Simulation summary

When a mercury vacancy in Hg₂GeO₄ (space group Fddd, #70) (in equilibrium with the host's decomposition products) is calculated with r²SCAN+rVV10 with HSE06 band edges (remark: further charges may be stable), the defect formation energy with EF halfway between the VBM and CBM is 3.97 eV.

We ran r²SCAN+rVV10 with HSE06 band edges on fluorine replacing sulfur in 4H-tin disulfide (2b site (1/3, 2/3, 0.38), under the growth conditions most favorable for the defect) (remark: further charges may be stable) and found that its defect formation energy with EF halfway between the VBM and CBM is 0.09 eV.

We ran r²SCAN+rVV10 with HSE06 band edges on a sulfur vacancy in InSbS₃ (space group Pnma, #62) (Wyckoff 4c, x = 0.0, y = 0.25, z = 0.88, in the chemical potential limit that most favors the defect) (remark: further charges may be stable) and found that its defect formation energy with EF halfway between the VBM and CBM is 0.80 eV.

When nitrogen replacing tin in zirconium nickel tin half-Heusler (at the chemical potential limit most favorable to the defect) is calculated with r²SCAN with HSE06 band edges (remark: further charges may be stable), the defect formation energy with EF halfway between the VBM and CBM is 5.64 eV.

When thulium replacing cadmium in GaCd₂AgSe₄ (space group I-42m, #121) (at the chemical potential limit most favorable to the defect) is calculated with r²SCAN+rVV10 with HSE06 band edges, the defect formation energy with EF halfway between the VBM and CBM is 1.06 eV.

When interstitial Be in Zn3BeO4 (space group Pmn21) (in the growth that favours it most) is calculated with r²SCAN with HSE06 band edges (remark: further charges may be stable), the defect formation energy with EF halfway between the VBM and CBM is 1.28 eV.

When interstitial H in Cd2Ge2As3P (space group C2) (in the growth that favours it most) is calculated with r²SCAN+rVV10 with HSE06 band edges, the defect formation energy with EF halfway between the VBM and CBM is 1.29 eV.

When a selenium vacancy in ordered BaSe₀.₅S₀.₅ (space group R-3m, #166) (at the chemical potential limit most favorable to the defect) is calculated with r²SCAN+rVV10 with HSE06 band edges (remark: further charges may be stable), the defect formation energy with EF halfway between the VBM and CBM is -1.26 eV.